- C8H16Au2N8Pt in #2: HSE06 hybrid DFT computed least direct gap 2.76 eV, computed band gap with spin-orbit coupling 2.53 eV, computed least direct gap with spin-orbit coupling 2.56 eV